Simulation summary

compound, symmetry, case, method, result
NbS3-HP, P2_1/m, -, r2SCAN+rVV10, bulk modulus 47 GPa
barium yttrium iron oxide Ba2YFeO6, Fm-3m, -, r2SCAN+U, rms displacement along one axis at 298 K (Ba) 0.076 Å; rms displacement along one axis at 298 K (Y) 0.060 Å; rms displacement along one axis at 298 K (Fe) 0.053 Å; rms displacement along one axis at 298 K (O) 0.084 Å
C36H26Cl2N2O8, P-1, -, r2SCAN+rVV10 shifted to the HSE06 gap, refractive index at 589 nm (at 39° from a) 1.60; refractive index at 589 nm (at 50° from b) 1.97; refractive index at 589 nm (at 34° from c) 2.52
magnesium zinc oxide MgZn4O5, P3m1, -, r²SCAN, electronic permittivity by r2SCAN 3.96
BaGa2As2O7, R32, -, r²SCAN, electron density of states mass 5.6 m_e; effective density of conduction states at 300 K 3.3e+20 per cm³; distance to the next conduction band 0.65 eV; hole mass 4.7 m_e; hole density of states mass 6.4 m_e; effective density of valence states at 300 K 4e+20 per cm³
potassium indium oxide K6InO4, P6_3mc, -, r²SCAN, electrons outside the atoms per formula unit 0.23
thallium barium silver telluride TlBa6Ag3Te14, P6_3/mcm, temperature: 300, Boltzmann equation in r2SCAN+rVV10, "mean width of the phonons, as a share of their frequency, in r2SCAN with dispersion forces at 300 K 4.2 %; share of the lattice thermal conductivity that is tunnelling between modes in r2SCAN with dispersion forces at 300 K 36 %"
InSbTe3, R3m, -, r2SCAN+rVV10, free path beyond which half of the heat is carried at 300 K by the Boltzmann equation in r2SCAN 10.0 nm; mean lattice thermal conductivity with one isotope of each element at 300 K by the Boltzmann equation in r2SCAN 0.75 W/(m K); share of the heat-carrying phonons' scattering that is by four-phonon collisions at 300 K by the Boltzmann equation in r2SCAN 12.0 %; lattice thermal conductivity in its best direction at 300 K by the Boltzmann equation in r2SCAN 0.98 W/(m K)